{"compound": "Sc4FeGa12 intermetallic", "space_group": "Im-3m", "method": "r²SCAN", "CIELAB lightness": 80, "CIELAB a*": 1, "CIE 1976 b* coordinate": -1, "colour coordinate C* (CIELAB)": 1}
{"compound": "CsVO(PO4)", "space_group": "P212121", "method": "HSE", "theoretical electronic band gap [eV]": 4.38}